A Ga-on-Mg antisite in monoclinic AgMgGaSe3 [Cm, no. 8] (at the chemical potential limit most favorable to the defect) was studied in r²SCAN+rVV10 with HSE06 band edges, where its formation energy E_f of the defect with charge +1 for a Fermi level at the top of the valence band equals -0.45 eV, its formation energy E_f of the defect with charge 0 for a Fermi level at the top of the valence band equals 0.81 eV and its formation energy E_f of the defect with charge -1 for a Fermi level at the top of the valence band equals 2.71 eV.

Within r²SCAN+rVV10 with HSE06 band edges, a F dopant on a Te site in tetragonal Sr3Te2S [I4/mmm, no. 139] (at the chemical potential limit most favorable to the defect) (remark: further charges may be stable) is found to have a formation energy E_f of the defect with charge +1 for a Fermi level at the top of the valence band of -1.30 eV and a formation energy E_f of the defect with charge -1 for a Fermi level at the top of the valence band of 4.12 eV.

A N dopant on a Se site in rhombohedral ordered ZnSe0.5S0.5 [R3m, no. 160] (at the chemical potential limit most favorable to the defect) was studied in r²SCAN with HSE06 band edges, where its formation energy E_f of the defect with charge +1 for a Fermi level at the top of the valence band equals 3.38 eV, its formation energy E_f of the defect with charge 0 for a Fermi level at the top of the valence band equals 2.67 eV and its formation energy E_f of the defect with charge -1 for a Fermi level at the top of the valence band equals 2.77 eV.

I on Te's site in MgTe [F-43m] (in the growth that favours it most) was studied in r²SCAN+rVV10 with HSE06 band edges, where its formation energy E_f of the defect with charge +1 for a Fermi level at the top of the valence band equals -1.53 eV, its formation energy E_f of the defect with charge 0 for a Fermi level at the top of the valence band equals 1.58 eV, its formation energy E_f of the defect with charge -1 for a Fermi level at the top of the valence band equals 4.91 eV and its formation energy E_f of the defect with charge -2 for a Fermi level at the top of the valence band equals 8.90 eV.

Within r²SCAN with HSE06 band edges, an As dopant on a Si site in triclinic lanthanum pyrosilicate [P1, no. 1] (Wyckoff position 1a at (0.46, 0.87, 0.05), chemical potentials most favourable to the defect) is found to have a formation energy E_f of the defect with charge +1 for a Fermi level at the top of the valence band of -2.39 eV, a formation energy E_f of the defect with charge 0 for a Fermi level at the top of the valence band of 1.70 eV, a formation energy E_f of the defect with charge -1 for a Fermi level at the top of the valence band of 4.62 eV, a formation energy E_f of the defect with charge -2 for a Fermi level at the top of the valence band of 10.63 eV and a formation energy E_f of the defect with charge -3 for a Fermi level at the top of the valence band of 16.27 eV.

Within r²SCAN with HSE06 band edges, Ag on In's site in AgAuIn2O4 [P-6m2] (in equilibrium with the phases into which the crystal would decompose) (remark: further charges may be stable) is found to have a formation energy E_f of the defect with charge -1 for a Fermi level at the top of the valence band of 1.14 eV and a formation energy E_f of the defect with charge -2 for a Fermi level at the top of the valence band of 2.48 eV.

Within r²SCAN with HSE06 band edges, Mg on Cu's site in Cu2ScInO4 [P-3m1] (in the growth that favours it most) (remark: further charges may be stable) is found to have a formation energy E_f of the defect with charge +1 for a Fermi level at the top of the valence band of 0.95 eV and a formation energy E_f of the defect with charge 0 for a Fermi level at the top of the valence band of 2.99 eV.

A S-on-Al antisite in orthorhombic Al5As3S3 [Pmm2, no. 25] (Wyckoff position 1a at (0, 0, 0), chemical potentials most favourable to the defect) was studied in r²SCAN with HSE06 band edges, where its formation energy E_f of the defect with charge -3 for a Fermi level at the top of the valence band equals 8.84 eV.